Crystal & Symmetry & Functional & Remark & Bulk over shear modulus & Longitudinal sound speed [km/s] & Transverse sound speed [km/s] & Mean sound speed [km/s] & Debye temperature [K] & Minimum lattice thermal conductivity [W/(m K)] \\
\hline
Sn$_{3}$Y$_{8}$Te$_{4}$Se & R$\bar{3}$m, rhombohedral & r2SCAN+rVV10 & metallic, and in good metals electrons carry most of the heat & 1.61 & 4.39 & 2.56 & 2.84 & 275 & 0.56 \\
BeLa$_{2}$BaO$_{5}$ & P2$_{1}$/c, monoclinic & DFT (r2SCAN) & - & 2.07 & 5.50 & 2.98 & 3.33 & 410 & 1.1 \\
PdK$_{2}$C$_{2}$ & P$\bar{3}$m1, trigonal & DFT (r2SCAN) & - & 2.32 & 4.51 & 2.36 & 2.64 & 273 & 0.62 \\
Co$_{6}$TaSc$_{5}$ & Immm, orthorhombic & DFT (r2SCAN) & metallic, and in good metals electrons carry most of the heat & 1.60 & 5.66 & 3.31 & 3.67 & 440 & 1.1 \\
FeCrNb & Imma, orthorhombic & DFT (r2SCAN) & metallic, and in good metals electrons carry most of the heat & 2.38 & 6.03 & 3.13 & 3.50 & 436 & 1.2 \\
GdB2 & P6/mmm & DFT (r2SCAN) & metallic, and in good metals electrons carry most of the heat & 1.24 & 6.27 & 3.91 & 4.31 & 553 & 1.5 \\
PbSr$_{4}$Te$_{5}$ & I4/mmm, tetragonal & r2SCAN+rVV10 & - & 1.65 & 3.56 & 2.06 & 2.29 & 205 & 0.39 \\
SrNi(SO4)2 & R-3 & r2SCAN+U & - & 1.59 & 5.60 & 3.27 & 3.63 & 477 & 1.3 \\
ZnMg$_{8}$ & I4/mmm, tetragonal & DFT (r2SCAN) & metallic, and in good metals electrons carry most of the heat & 2.92 & 5.21 & 2.53 & 2.84 & 305 & 0.74 \\
C$_{2}$H$_{5}$Li$_{2}$NO$_{6}$S & Pna2$_{1}$, orthorhombic & r2SCAN+rVV10 & - & 2.25 & 5.36 & 2.83 & 3.16 & 454 & 1.4 \\
Ga$_{4}$AuPdSr$_{2}$ & Amm2, orthorhombic & DFT (r2SCAN) & metallic, and in good metals electrons carry most of the heat & 2.23 & 3.52 & 1.86 & 2.08 & 221 & 0.51 \\
Sn$_{2}$K$_{2}$Se$_{5}$ & C2/c, monoclinic & r2SCAN+rVV10 & - & 1.98 & 3.12 & 1.72 & 1.91 & 184 & 0.38 \\
orthorhombic LaTiO3 & Pnma & r2SCAN+U & - & 2.56 & 6.43 & 3.26 & 3.65 & 467 & 1.3 \\
SnY$_{4}$TeSe$_{2}$ & P2/m, monoclinic & r2SCAN+rVV10 & metallic, and in good metals electrons carry most of the heat & 1.68 & 4.63 & 2.67 & 2.96 & 295 & 0.62 \\
FeCr$_{5}$ & Cmmm, orthorhombic & DFT (r2SCAN) & metallic, and in good metals electrons carry most of the heat & 1.01 & 6.26 & 4.08 & 4.48 & 574 & 1.5 \\
La3InSe6 & Cmc21 & r2SCAN+rVV10 & - & 2.41 & 3.80 & 1.96 & 2.20 & 211 & 0.45 \\
Na$_{4}$P$_{3}$ & Cmcm, orthorhombic & DFT (r2SCAN) & metallic, and in good metals electrons carry most of the heat & 1.51 & 5.32 & 3.16 & 3.50 & 373 & 0.83 \\
monoclinic zinc metasilicate pyroxene & - & DFT (r2SCAN) & - & 1.67 & 6.07 & 3.50 & 3.89 & 519 & 1.5 \\
CuLa$_{8}$Si$_{2}$ & C2/m, monoclinic & DFT (r2SCAN) & metallic, and in good metals electrons carry most of the heat & 2.17 & 3.10 & 1.66 & 1.85 & 178 & 0.37 \\
In$_{5}$CoGd & P4/mmm, tetragonal & DFT (r2SCAN) & metallic, and in good metals electrons carry most of the heat & 1.76 & 3.86 & 2.20 & 2.44 & 259 & 0.58 \\
TaSbSe$_{4}$ & C2/m, monoclinic & r2SCAN+rVV10 & metallic, and in good metals electrons carry most of the heat & 1.42 & 3.11 & 1.87 & 2.07 & 209 & 0.44 \\
half-Heusler BiPtGd & - & r2SCAN+rVV10 & metallic, and in good metals electrons carry most of the heat & 2.18 & 3.60 & 1.92 & 2.15 & 218 & 0.48 \\
Al$_{3}$Ga$_{2}$Hf$_{2}$ & C2/m, monoclinic & DFT (r2SCAN) & metallic, and in good metals electrons carry most of the heat & 1.45 & 5.35 & 3.21 & 3.55 & 410 & 0.99 \\
AuNi$_{2}$Zr$_{2}$ & P4/mbm, tetragonal & DFT (r2SCAN) & metallic, and in good metals electrons carry most of the heat & 2.43 & 4.96 & 2.56 & 2.87 & 337 & 0.87 \\